First-principles data

A15 Ti3Ir in Pm-3n by r2SCAN+D3 → volume of the unit cell (8 atoms) 123.0 Å³, volume per atom 15.37 Å³
BaSrNi2O6 in P-6m2 by r2SCAN+U → volume of the unit cell 125.9 Å³, number of atoms in the cell 10
BeTa2SiO8 in I-4m2 by HSE06 → volume of the unit cell 234.7 Å³, number of atoms in the cell 24, volume per atom 9.780 Å³
Y2Co8SiGe in Immm by PET-OMat-S (machine-learned potential) → volume of the unit cell 330.2 Å³, number of atoms in the cell 24, volume per atom 13.76 Å³
Nb12AlGe2Sb in Fm-3 by PBEsol → volume of the unit cell 1092 Å³, number of formula units Z 4
RbCO2N3 in Pm by HSE06 → volume of the unit cell (Z = 1) 151.7 Å³
V2ReRu9 in R3m by r2SCAN → volume of the unit cell (hexagonal axes) 488.2 Å³, number of formula units Z 3
ZrNi2Si2 in I4/mmm by MACE-MPA-0 (machine-learned potential) → volume of the unit cell (Z = 2) 137.5 Å³
TiAgGe2 in P-1 by r2SCAN → volume of the unit cell 394.1 Å³, number of atoms in the cell 24, volume per atom 16.42 Å³
MnBiO in R-3m by r2SCAN → volume of the unit cell (hexagonal axes, Z = 6) 341.6 Å³, volume per atom 18.98 Å³
CdHgTe2 in Pmn21 by r2SCAN → volume of the unit cell (8 atoms) 297.4 Å³, volume per atom 37.17 Å³
Cr2ZnC in R-3m by r2SCAN → volume of the unit cell (hexagonal axes, Z = 3) 131.9 Å³, volume per atom 10.99 Å³